First-principles data

| crystal | symmetry | theory | result |
|---|---|---|---|
| Cs<sub>2</sub>MgMnF<sub>6</sub> | R3m, no. 160 | r2SCAN+U | shortest Mg–F bond length 1.98 Å; shortest Mn–F bond length 2.10 Å; shortest Cs–F bond length 3.01 Å |
| VMnCoGa | P-43m | r²SCAN | ΔH<sub>f</sub> -0.3 eV/atom |